compound	symmetry	method	reflectivity (450 nm) [%]	reflectivity (550 nm) [%]	reflectivity (633 nm) [%]	reflectivity (650 nm) [%]
Zr8ZnC4	I4/m	r2SCAN meta-GGA	40	40	44	45
SrLaNi4Si2	P-6m2	r2SCAN meta-GGA	44	51	50	51